| Crystal | Symmetry | Method | Remark | Result |
|---|---|---|---|---|
| Ge2SeSF4 | Imm2 | r²SCAN+D4 | - | unit cell volume 288.8 Å³; number of formula units Z 2 |
| PtPdCa2H8 | #12 | BLYP | - | unit cell volume 279.6 Å³; number of atoms in the cell 24 |
| Nb2BaXe5F22 | #69 | r²SCAN | - | unit cell volume 2324 Å³; number of atoms in the cell 120; volume per atom 19.37 Å³ |
| Ru3Ni7 | C2/m | GGA-PBEsol | - | unit cell volume (20 atoms) 226.5 Å³ |
| CuHfP | #187 | GGA-PBEsol | - | unit cell volume (3 atoms) 43.42 Å³; volume per atom 14.47 Å³ |
| WBe2ZnN4 | #111 | r²SCAN | - | unit cell volume (Z = 1) 79.44 Å³ |
| InCdSbTe | #25 | r²SCAN | - | unit cell volume 141.9 Å³; number of formula units Z 1 |
| TaYC2 | #166 | HSE12 | - | unit cell volume (hexagonal axes) 156.2 Å³; number of formula units Z 3; volume per atom 13.02 Å³ |
| UBi2Ag2S6 | #12 | r²SCAN+rVV10 | - | unit cell volume (22 atoms) 517.9 Å³ |
| CoRuSc2 | #225 | MS2 | - | unit cell volume 250.6 Å³; number of formula units Z 4 |
| Ta2Li2SeTe3 | #156 | GGA-PBEsol | - | unit cell volume 166.7 Å³; number of formula units Z 1 |
| Cs2TiPCl | P-6m2 | r²SCAN | - | unit cell volume 186.3 Å³; number of atoms in the cell 5; volume per atom 37.25 Å³ |
| Al3VO6 | R3 | GGA-PBE | - | unit cell volume (hexagonal axes) 275.1 Å³; number of formula units Z 3 |
| NaCsTe | #187 | vdW-DF-cx | - | unit cell volume 126.3 Å³; number of formula units Z 1; volume per atom 42.09 Å³ |
| ZrMnAgS4 | #74 | r²SCAN | not the ground state | unit cell volume (Z = 4) 585.7 Å³ |
| Rh6TaZr5 | #12 | r²SCAN | - | unit cell volume 427.7 Å³; number of atoms in the cell 24 |
| Zn23Lu6 | #225 | r²SCAN | - | unit cell volume (116 atoms) 1900 Å³ |
| Rb2SrSnS4 | I-42m | SevenNet-0+D3(BJ) (machine-learned potential) | - | unit cell volume 456.3 Å³; number of atoms in the cell 16; volume per atom 28.52 Å³ |
| NbZr2HfO8 | #35 | MACE-MPA-0 (machine-learned potential) | - | unit cell volume 310.2 Å³; number of formula units Z 2 |
| Rb4KBi2 | R-3m | r²SCAN+rVV10 | - | unit cell volume (hexagonal axes, Z = 6) 1990 Å³; volume per atom 47.38 Å³ |
| fcc Ca | - | MEAM (force field) | - | unit cell volume (4 atoms) 173.8 Å³ |
| PbLuLi | #186 | r²SCAN | - | unit cell volume (6 atoms) 135.1 Å³; volume per atom 22.51 Å³ |
| AuK5Cl4 | #12 | r²SCAN+rVV10 | - | unit cell volume (Z = 2) 626.1 Å³ |
| Rh2HgO4 | #227 | GGA-PBEsol | - | unit cell volume 688.9 Å³; number of formula units Z 8 |